{"compound": "Cd2Zn3SSe4", "space_group": "R3m", "method": "r2SCAN", "lowest optical phonon at the zone centre (negative if imaginary) [cm⁻¹]": 28.17, "mean lattice thermal conductivity at 300 K [W/(m K)]": 6.574, "lattice thermal conductivity across the c axis at 300 K [W/(m K)]": 7.393, "mean lattice thermal conductivity at 300 K with a single isotope of each element [W/(m K)]": 6.795}